Calculated properties

## Pb3SnO6 in R-3
DFT-r2SCAN results
cell volume (hexagonal axes, 30 atoms): 432.2 Å³
volume per atom: 14.41 Å³